First-principles data

InMgY2 in P4/mmm by DFT (r2SCAN) → principal component of the electric field gradient at the yttrium site -0.13 ×10²¹ V/m², η of the EFG at Y 0.00, principal component of the electric field gradient at the magnesium site 1.06 ×10²¹ V/m², η of the EFG at Mg 0.00, Mg NQCC (absolute value) 5.12 MHz, highest NQR transition frequency for Mg 1.54 MHz
NbSn2 in Fddd, at 300 K by DFT (r2SCAN) → median mean free path of heat-carrying phonons 37 nm, κ-weighted median phonon speed 2.3 km s⁻¹, median relaxation time of heat-carrying phonons 15 ps
Cu3Ge in Fm-3m by DFT (r2SCAN) → calculated band gap 0.00 eV
CuLaNiSi2 in I-4m2 by DFT (PBEsol) → bulk resistivity at room temperature 13.7 μΩ cm
Hf6CoGa2 in P-62m by DFT (r2SCAN) → crystal density 12.28 g/cm3, energy relative to competing phases 11 meV atom⁻¹, cohesive energy E_c 5.79 eV atom⁻¹
As2HgNa2Rb2 in R-3m by r2SCAN + spin-orbit coupling → spin-orbit-induced spin splitting in the valence band 0.00 meV, k-linear spin-splitting coefficient of the valence band 0.00 eV Å, conduction band spin-splitting energy 0.00 meV, conduction-band spin-splitting coefficient α 0.00 eV Å
AuNa4P2Rb in R-3m by hybrid DFT (HSE06) → lowest ω_opt(Γ) (< 0 if imaginary) 43.76 cm⁻¹
Ba2SrFe2O6 in I4/mmm, at 600 K by r2SCAN+U → a-axis κ_ph within one 100 nm crystallite 2.8 W/m-K, κ_L along b in a single 100 nm grain 2.8 W/m-K, c-axis κ_ph within one 100 nm crystallite 1.4 W/m-K
CaP2O6 in Cc, interstitial Ca, in the growth that favours it most by r2SCAN with HSE06 band edges (remark: further charges may be stable) → formation energy at the VBM for charge state +2 -3.87 eV, formation energy at the VBM for charge state +1 1.51 eV, formation energy at the VBM for charge state 0 5.19 eV
O5Ti2V in Cc by r2SCAN+U → maximum altermagnetic spin splitting 0.10 eV, average altermagnetic spin splitting 0.017 eV, energy by which the lowest altermagnetic ordering is favored over its best non-AM competitor 4.9 meV per magnetic atom
amorphous As50Ge16Se34 by r2SCAN with HSE06's shift (remark: a learned potential made the glass) → refractive index at a wavelength of 1550 nm 3.199
BaMnO7P2 in P-1 by hybrid DFT (HSE06) → calculated band gap 5.60 eV